First-principles data

- Sr3RhCmO6 (space group R-3c): DFT-r2SCAN average electron effective mass 5.60 m_e